Calculated properties

| Crystal | Space group | Method | Result |
|---|---|---|---|
| Ge2MoF8 | P-1 | r2SCAN+U+rVV10 | absolute value of the nuclear quadrupole coupling constant of molybdenum 5.56 MHz; position of the highest-frequency peak in the molybdenum NQR spectrum 1.60 MHz |
| Rb2K2HgAs2 (rubidium potassium mercury arsenide) | R-3m | r2SCAN+rVV10 | absolute value of the nuclear quadrupole coupling constant of potassium 4.25 MHz; position of the highest-frequency peak in the potassium NQR spectrum 2.13 MHz; Vzz at the As nucleus 14.6 ×10²¹ V/m²; EFG asymmetry parameter η at the As site 0.00; absolute value of the nuclear quadrupole coupling constant of arsenic 110 MHz; position of the highest-frequency peak in the arsenic NQR spectrum 54.9 MHz |
| K2NiF4-type potassium tetrafluoromanganate(II) | - | r2SCAN+U | absolute value of the nuclear quadrupole coupling constant of manganese 7.37 MHz; position of the highest-frequency peak in the manganese NQR spectrum 2.21 MHz |
| CaYbAsBr | R3m | r2SCAN+rVV10 | absolute value of the nuclear quadrupole coupling constant of arsenic 28.8 MHz; position of the highest-frequency peak in the arsenic NQR spectrum 14.4 MHz; Vzz at the Br nucleus -3.54 ×10²¹ V/m²; EFG asymmetry parameter η at the Br site 0.00; absolute value of the nuclear quadrupole coupling constant of bromine 26.4 MHz; position of the highest-frequency peak in the bromine NQR spectrum 13.2 MHz |
| calcium metagermanate perovskite | Pnma | r2SCAN | absolute value of the nuclear quadrupole coupling constant of germanium 1.74 MHz; position of the highest-frequency peak in the germanium NQR spectrum 0.283 MHz |
| RbK2Tl3I6 (rubidium potassium thallium iodide) | C2/m | r2SCAN+rVV10 | absolute value of the nuclear quadrupole coupling constant of potassium 0.277 MHz; position of the highest-frequency peak in the potassium NQR spectrum 0.139 MHz |
| Rh2SbAs | Pmc21 | r2SCAN | absolute value of the nuclear quadrupole coupling constant of arsenic 115 MHz; position of the highest-frequency peak in the arsenic NQR spectrum 58.8 MHz |
| Zr2V3Ru | P63/mmc | r2SCAN | absolute value of the nuclear quadrupole coupling constant of vanadium 2.21 MHz; position of the highest-frequency peak in the vanadium NQR spectrum 0.431 MHz; Vzz at the Ru nucleus 9.79 ×10²¹ V/m²; EFG asymmetry parameter η at the Ru site 0.01; absolute value of the nuclear quadrupole coupling constant of ruthenium 109 MHz; position of the highest-frequency peak in the ruthenium NQR spectrum 32.7 MHz |
| ZrV2P (zirconium vanadium phosphide) | Cmcm | r2SCAN | absolute value of the nuclear quadrupole coupling constant of vanadium 3.33 MHz; position of the highest-frequency peak in the vanadium NQR spectrum 0.662 MHz; Vzz at the P nucleus 0.63 ×10²¹ V/m²; EFG asymmetry parameter η at the P site 0.54 |
| Sr4Al6O12Se | I-43m | r2SCAN | absolute value of the nuclear quadrupole coupling constant of aluminum 4.28 MHz; position of the highest-frequency peak in the aluminum NQR spectrum 1.28 MHz; Vzz at the O nucleus 2.28 ×10²¹ V/m²; EFG asymmetry parameter η at the O site 0.65; absolute value of the nuclear quadrupole coupling constant of oxygen 1.41 MHz; position of the highest-frequency peak in the oxygen NQR spectrum 0.397 MHz |
| C4H4F3LiO6S | P21/c | r2SCAN+rVV10 | absolute value of the nuclear quadrupole coupling constant of sulfur 1.40 MHz; position of the highest-frequency peak in the sulfur NQR spectrum 0.709 MHz |
| Cs4RbPu3O12 (cesium rubidium plutonium oxide) | I4/mmm | r2SCAN+U | absolute value of the nuclear quadrupole coupling constant of rubidium 1.52 MHz; position of the highest-frequency peak in the rubidium NQR spectrum 0.762 MHz |
| Sr2PtAl3 | P63/mmc | r2SCAN | absolute value of the nuclear quadrupole coupling constant of aluminum 5.91 MHz; position of the highest-frequency peak in the aluminum NQR spectrum 1.77 MHz |
| Ba2LaNpS6 (barium lanthanum neptunium sulfide) | P21/c | r2SCAN+rVV10 | absolute value of the nuclear quadrupole coupling constant of lanthanum 10.5 MHz; position of the highest-frequency peak in the lanthanum NQR spectrum 2.05 MHz |
| Ba3Nb6Si4O26 | P-62m | r2SCAN | absolute value of the nuclear quadrupole coupling constant of niobium 50.8 MHz; position of the highest-frequency peak in the niobium NQR spectrum 8.46 MHz; Vzz at the Si nucleus 0.25 ×10²¹ V/m²; EFG asymmetry parameter η at the Si site 0.00 |
| CaIn2Sb2 (calcium indium antimonide) | P63/mmc | r2SCAN+rVV10 | absolute value of the nuclear quadrupole coupling constant of indium 165 MHz; position of the highest-frequency peak in the indium NQR spectrum 27.5 MHz; Vzz at the Sb nucleus -8.01 ×10²¹ V/m²; EFG asymmetry parameter η at the Sb site 0.00; absolute value of the nuclear quadrupole coupling constant of antimony 105 MHz; position of the highest-frequency peak in the antimony NQR spectrum 31.6 MHz |
| Ba2LaCo2TaO8 | P2/m | r2SCAN+U | absolute value of the nuclear quadrupole coupling constant of lanthanum 19.0 MHz; position of the highest-frequency peak in the lanthanum NQR spectrum 4.04 MHz; Vzz at the Co nucleus -9.35 ×10²¹ V/m²; EFG asymmetry parameter η at the Co site 0.17; absolute value of the nuclear quadrupole coupling constant of cobalt 94.9 MHz; position of the highest-frequency peak in the cobalt NQR spectrum 20.3 MHz |
| Ru2MnGa | P4/mmm | r2SCAN | absolute value of the nuclear quadrupole coupling constant of manganese 4.83 MHz; position of the highest-frequency peak in the manganese NQR spectrum 1.45 MHz; Vzz at the Ga nucleus 1.96 ×10²¹ V/m²; EFG asymmetry parameter η at the Ga site 0.00; absolute value of the nuclear quadrupole coupling constant of gallium 8.12 MHz; position of the highest-frequency peak in the gallium NQR spectrum 4.06 MHz |
| KV3O6(SeO3)2 | P63 | r2SCAN | absolute value of the nuclear quadrupole coupling constant of vanadium 7.35 MHz; position of the highest-frequency peak in the vanadium NQR spectrum 1.50 MHz |
| ZnHSe | C2/m | r2SCAN+rVV10 | absolute value of the nuclear quadrupole coupling constant of hydrogen 0.223 MHz; position of the highest-frequency peak in the hydrogen NQR spectrum 0.168 MHz; Vzz at the Se nucleus -3.23 ×10²¹ V/m²; EFG asymmetry parameter η at the Se site 0.03 |
| Rb2Sr(SeO3)2 | R-3m | r2SCAN | absolute value of the nuclear quadrupole coupling constant of strontium 36.0 MHz; position of the highest-frequency peak in the strontium NQR spectrum 6.00 MHz; Vzz at the Se nucleus -32.7 ×10²¹ V/m²; EFG asymmetry parameter η at the Se site 0.00; Vzz at the O nucleus 13.6 ×10²¹ V/m²; EFG asymmetry parameter η at the O site 0.14 |
| La2N2S | C2/c | r2SCAN | absolute value of the nuclear quadrupole coupling constant of nitrogen 2.52 MHz; position of the highest-frequency peak in the nitrogen NQR spectrum 2.04 MHz; Vzz at the S nucleus -1.17 ×10²¹ V/m²; EFG asymmetry parameter η at the S site 0.49; absolute value of the nuclear quadrupole coupling constant of sulfur 1.96 MHz; position of the highest-frequency peak in the sulfur NQR spectrum 1.02 MHz |
| LaPdCd2 | Cmcm | r2SCAN | absolute value of the nuclear quadrupole coupling constant of palladium 254 MHz; position of the highest-frequency peak in the palladium NQR spectrum 74.1 MHz; Vzz at the Cd nucleus -2.59 ×10²¹ V/m²; EFG asymmetry parameter η at the Cd site 0.98 |
| KNi3AlSi3O10(OH)2 | P1 | r2SCAN+U | absolute value of the nuclear quadrupole coupling constant of aluminum 1.53 MHz; position of the highest-frequency peak in the aluminum NQR spectrum 0.458 MHz |